F15 Pr1 Zr3 [R3m, rhombohedral] was studied in DFT-r2SCAN, where its total (electronic + ionic) dielectric constant equals 12.
Within DFT-r2SCAN, Ca8 F12 O40 Si19 [P1, triclinic] is found to have a total (electronic + ionic) dielectric constant of 6.
trigonal Mg₃As₂ was studied in DFT-PBEsol (remark: doubtful), where its total (electronic + ionic) dielectric constant equals 23.
F1 Na1 O2 Se1 [Cc, monoclinic] was studied in DFT-r2SCAN, where its total (electronic + ionic) dielectric constant equals 7.